According to DFT-r2SCAN, Sr3(AsO4)2 (space group R-3m) has a unit cell volume (hexagonal axes, 39 atoms) of 542.5 Å³.
According to r2SCAN+rVV10, ordered Cs$_{0.25}$Rb$_{0.75}$Cl (space group R$\bar{3}$m, No. 166) has a conventional cell volume (hexagonal axes) of 736.1 Å³ and a number of atoms in the cell of 24.
According to r2SCAN+rVV10, Mg$_{3}$MnTe$_{4}$ (space group I$\bar{4}$2m, No. 121) has a unit cell volume (16 atoms) of 525.4 Å³ and a volume per atom of 32.84 Å³.
At the DFT-r2SCAN level, Y$_{4}$PtS$_{2}$ (space group Cmcm, No. 63) shows a unit-cell volume (Z = 4) of 666.7 Å³.